Task: estimate the r2SCAN+rVV10 result for I-42m NiSi3P4(102) on F-43m ZnS(110).
Answer: interface separation energy 1.37 J m⁻², minimum atom–atom distance between film and substrate 2.23 Å and interface dipole potential step ΔV 0.77 eV

Task: estimate the r2SCAN+rVV10 result for an AlSb(110)/BiInO3(010) stack.
Answer: interface separation energy 1.68 J m⁻², minimum atom–atom distance between film and substrate 1.76 Å and interface dipole potential step ΔV 0.61 eV

Task: estimate the r2SCAN+rVV10 result for an YTaO4(001)/CdCN2(01-12) stack.
Answer: interface separation energy 1.00 J m⁻², minimum atom–atom distance between film and substrate 2.31 Å and interface dipole potential step ΔV 0.346 eV

Q: What does r2SCAN+rVV10 give for an Y2C3(100)/CaSe(100) stack (remark: this method failed a lab check: work of separation)?
A: The interface separation energy is 0.814 J m⁻².

Q: What does r2SCAN+rVV10 give for C2/c Nb2O5(001) on Pmn21 AgCu2PS4(010)?
A: The interface separation energy is 0.454 J m⁻², the minimum atom–atom distance between film and substrate is 2.02 Å and the interface dipole potential step ΔV is 0.276 eV.

Task: estimate the r2SCAN+rVV10 result for a WS2(0001)/MgO2H2(0001) stack.
Answer: interface separation energy 0.318 J m⁻², minimum atom–atom distance between film and substrate 2.77 Å and interface dipole potential step ΔV 0.365 eV

Q: What does r2SCAN+rVV10 give for Cu(111) bonded to KTaO3(110) (cubic perovskite structure) (remark: this method failed a lab check: a work of adhesion's change between two substrates)?
A: The work of interfacial separation per unit area is 0.83 J m⁻², the adhesion work (no more than twice the surface energy of the metal) is 0.83 J m⁻² and the angle of contact is 123 deg.

Task: estimate the r2SCAN+rVV10 result for a ZrTe(10-11)/LaYO3(110) stack (remark: this method failed a lab check: work of separation).
Answer: interface separation energy 1.80 J m⁻²

Q: What does r2SCAN+rVV10 give for a RbO(011)/MgTa2O6(101) stack?
A: The interface separation energy is 0.403 J m⁻², the minimum atom–atom distance between film and substrate is 1.97 Å and the interface dipole potential step ΔV is -2.03 eV.

Q: What does r2SCAN+rVV10 give for P42/mnm TaO2(100) on Fm-3m MgO(100) (remark: this method failed a lab check: work of separation)?
A: The interface separation energy is 1.43 J m⁻².

Q: What does r2SCAN+rVV10 give for Fd-3m Ge(111) on Pnma SrY2O4(001)?
A: The interface separation energy is 1.37 J m⁻², the minimum atom–atom distance between film and substrate is 1.85 Å and the interface dipole potential step ΔV is 1.81 eV.

Task: estimate the r2SCAN+rVV10 result for a LaOS(201)/PbSe(100) stack.
Answer: interface separation energy 0.66 J m⁻², minimum atom–atom distance between film and substrate 2.28 Å and interface dipole potential step ΔV -0.40 eV